With r2SCAN, we obtain for Sc3AsTe2 in C2/m a stiffness matrix element C46 of 16.3 GPa.
With r2SCAN, we obtain for monoclinic Ge2Li4N6Sr3 in C2/m a stiffness matrix element C46 of -6.3 GPa.
Calculations on orthorhombic CrI2O10Th in P2_12_12_1 with r2SCAN yield a stiffness matrix element C11 of 33.0 GPa, a stiffness matrix element C12 of 38.0 GPa, a stiffness matrix element C13 of 26.5 GPa, a stiffness matrix element C22 of 93.4 GPa, a stiffness matrix element C23 of 45.9 GPa and a stiffness matrix element C33 of 76.0 GPa.
Calculations on monoclinic B2Ba2S6Sr in C2/m with r2SCAN+rVV10 yield a stiffness matrix element C46 of 5.5 GPa.
With r2SCAN+rVV10, we obtain for rock-salt barium monotelluride a stiffness matrix element C11 of 79.5 GPa, a stiffness matrix element C12 of 8.9 GPa and a stiffness matrix element C44 of 11.8 GPa.
Calculations on triclinic C14H38N4NiO10 in P-1 with r2SCAN+rVV10 yield a stiffness matrix element C11 of 33.3 GPa, a stiffness matrix element C12 of 14.2 GPa, a stiffness matrix element C13 of 11.7 GPa, a stiffness matrix element C22 of 39.1 GPa, a stiffness matrix element C23 of 17.5 GPa and a stiffness matrix element C33 of 23.7 GPa.
With r2SCAN, we obtain for orthorhombic CuGeZr in Pnma a stiffness matrix element C11 of 237 GPa, a stiffness matrix element C12 of 102 GPa, a stiffness matrix element C13 of 83.3 GPa, a stiffness matrix element C22 of 234 GPa, a stiffness matrix element C23 of 124 GPa and a stiffness matrix element C33 of 222 GPa.
With r2SCAN, we obtain for Y12Ni5Zn in Immm a stiffness matrix element C11 of 87.4 GPa, a stiffness matrix element C12 of 38.4 GPa, a stiffness matrix element C13 of 45.1 GPa, a stiffness matrix element C22 of 95.7 GPa, a stiffness matrix element C23 of 34.0 GPa and a stiffness matrix element C33 of 97.9 GPa.
Calculations on monoclinic Ca2F7Sc in P2_1/c with r2SCAN yield a stiffness matrix element C11 of 114 GPa, a stiffness matrix element C12 of 57.1 GPa, a stiffness matrix element C13 of 52.3 GPa, a stiffness matrix element C22 of 144 GPa, a stiffness matrix element C23 of 75.5 GPa and a stiffness matrix element C33 of 147 GPa.
With r2SCAN+U, we obtain for Cu2NiO4 in C2/c a stiffness matrix element C44 of 61.7 GPa, a stiffness matrix element C55 of 88.1 GPa, a stiffness matrix element C66 of 53.1 GPa, a stiffness matrix element C15 of 29.5 GPa, a stiffness matrix element C25 of 4.9 GPa and a stiffness matrix element C35 of -6.1 GPa.
With r2SCAN+rVV10, we obtain for monoclinic NiPdS4 in C2/c a stiffness matrix element C46 of -1.7 GPa.
Calculations on Mg2GeS4 in I-42m with r2SCAN yield a stiffness matrix element C11 of 55.3 GPa, a stiffness matrix element C12 of 23.7 GPa, a stiffness matrix element C13 of 32.2 GPa, a stiffness matrix element C33 of 40.8 GPa, a stiffness matrix element C44 of 24.1 GPa and a stiffness matrix element C66 of 16.6 GPa.
Calculations on tetragonal CuGe4Pd3Y2 in P-4m2 with r2SCAN yield a stiffness matrix element C11 of 164 GPa, a stiffness matrix element C12 of 81.4 GPa, a stiffness matrix element C13 of 113 GPa, a stiffness matrix element C33 of 155 GPa, a stiffness matrix element C44 of 35.6 GPa and a stiffness matrix element C66 of 35.6 GPa.
With r2SCAN, we obtain for Mg2Ag3Zn2 in C2/m a stiffness matrix element C46 of 3.9 GPa.
With r2SCAN+U, we obtain for Rb5LiNiSi2O8 in C2/c a stiffness matrix element C46 of -5.5 GPa.
With r2SCAN, we obtain for monoclinic InO6Sr2Ta in C2/m a stiffness matrix element C11 of 277 GPa, a stiffness matrix element C12 of 91.5 GPa, a stiffness matrix element C13 of 118 GPa, a stiffness matrix element C22 of 270 GPa, a stiffness matrix element C23 of 111 GPa and a stiffness matrix element C33 of 279 GPa.
With r2SCAN+rVV10, we obtain for monoclinic BiLa4Sb2Se in P2/m a stiffness matrix element C46 of 20.1 GPa.
With r2SCAN+rVV10, we obtain for triclinic Lu2O13Te5 in P-1 a stiffness matrix element C24 of 3.3 GPa, a stiffness matrix element C25 of -1.5 GPa, a stiffness matrix element C26 of -11.7 GPa, a stiffness matrix element C34 of -6.5 GPa, a stiffness matrix element C35 of 7.3 GPa and a stiffness matrix element C36 of 4.8 GPa.
Calculations on monoclinic Sb3Se6Sr in P2_1/m with r2SCAN+rVV10 yield a stiffness matrix element C44 of 13.1 GPa, a stiffness matrix element C55 of 6.2 GPa, a stiffness matrix element C66 of 21.0 GPa, a stiffness matrix element C15 of 3.1 GPa, a stiffness matrix element C25 of 3.7 GPa and a stiffness matrix element C35 of -2.7 GPa.
With r2SCAN, we obtain for monoclinic CaFe2Ge2 in C2/m a stiffness matrix element C46 of 4.4 GPa.
With r2SCAN, we obtain for tetragonal AlCu4ScTiZn in P4/mmm a stiffness matrix element C11 of 236 GPa, a stiffness matrix element C12 of 43.9 GPa, a stiffness matrix element C13 of 108 GPa, a stiffness matrix element C33 of 170 GPa, a stiffness matrix element C44 of 88.9 GPa and a stiffness matrix element C66 of 29.8 GPa.
Calculations on rhombohedral InSbSn in R3m with r2SCAN+rVV10 yield a stiffness matrix element C11 of 61.7 GPa, a stiffness matrix element C12 of 23.9 GPa, a stiffness matrix element C13 of 29.9 GPa, a stiffness matrix element C33 of 67.6 GPa, a stiffness matrix element C44 of 25.4 GPa and a stiffness matrix element C14 of -4.3 GPa.
With r2SCAN+rVV10, we obtain for monoclinic HRbS3 in P2_1 a stiffness matrix element C44 of 3.4 GPa, a stiffness matrix element C55 of 7.4 GPa, a stiffness matrix element C66 of 7.9 GPa, a stiffness matrix element C15 of 3.3 GPa, a stiffness matrix element C25 of 2.1 GPa and a stiffness matrix element C35 of -2.0 GPa.
Calculations on CaMgPtGa in Amm2 with r2SCAN yield a stiffness matrix element C11 of 98.7 GPa, a stiffness matrix element C12 of 70.6 GPa, a stiffness matrix element C13 of 33.7 GPa, a stiffness matrix element C22 of 97.4 GPa, a stiffness matrix element C23 of 38.3 GPa and a stiffness matrix element C33 of 83.8 GPa.
Calculations on triclinic AgBaO8W2 in P-1 with r2SCAN yield a stiffness matrix element C11 of 143 GPa, a stiffness matrix element C12 of 69.5 GPa, a stiffness matrix element C13 of 39.8 GPa, a stiffness matrix element C22 of 160 GPa, a stiffness matrix element C23 of 50.9 GPa and a stiffness matrix element C33 of 62.6 GPa.
With r2SCAN, we obtain for V2Mn3Al in Cmmm a stiffness matrix element C11 of 234 GPa, a stiffness matrix element C12 of 7.7 GPa, a stiffness matrix element C13 of 61.8 GPa, a stiffness matrix element C22 of 238 GPa, a stiffness matrix element C23 of 65.5 GPa and a stiffness matrix element C33 of 176 GPa.
With r2SCAN, we obtain for orthorhombic Nd3O7Sb in Cmcm a stiffness matrix element C44 of 101 GPa, a stiffness matrix element C55 of 81.5 GPa and a stiffness matrix element C66 of 78.9 GPa.
With r2SCAN, we obtain for tetragonal AlCo2Fe2GaTi2 in P-4m2 a stiffness matrix element C11 of 404 GPa, a stiffness matrix element C12 of 106 GPa, a stiffness matrix element C13 of 119 GPa, a stiffness matrix element C33 of 391 GPa, a stiffness matrix element C44 of 149 GPa and a stiffness matrix element C66 of 136 GPa.
With r2SCAN+rVV10, we obtain for monoclinic C14H14AgN5O3 in P2/c (remark: elastically unstable) a stiffness matrix element C46 of -0.6 GPa.
With r2SCAN, we obtain for monoclinic N2O3Zr3 in Cm a stiffness matrix element C44 of 96.9 GPa, a stiffness matrix element C55 of 80.5 GPa, a stiffness matrix element C66 of 32.9 GPa, a stiffness matrix element C15 of 4.3 GPa, a stiffness matrix element C25 of -0.4 GPa and a stiffness matrix element C35 of -6.0 GPa.
Calculations on orthorhombic Co6GaTi5 in Immm with r2SCAN yield a stiffness matrix element C44 of 105 GPa, a stiffness matrix element C55 of 88.3 GPa and a stiffness matrix element C66 of 105 GPa.
Calculations on orthorhombic PdO2 (palladium(IV) oxide) in Cmce with r2SCAN+rVV10 (remark: elastically unstable) yield a stiffness matrix element C44 of -10.0 GPa, a stiffness matrix element C55 of 34.7 GPa and a stiffness matrix element C66 of 113 GPa.